Compound & Symmetry & Theory & E$_g$^dir − E$_g$ (DD-r2SCANH) [eV] \\
\hline
alpha-CdSO4 & Pmn21 & DD-r2SCANH with spin-orbit coupling & 0.37 \\
Cs3OI & P63/mmc & DD-r2SCANH with spin-orbit coupling & 0.00 \\
CsP$_3$O$_8$ & P1 & DD-r2SCANH with spin-orbit coupling & 0.05 \\
Ac$_2$O$_2$Te & I4/mmm & DD-r2SCANH with spin-orbit coupling & 0.07 \\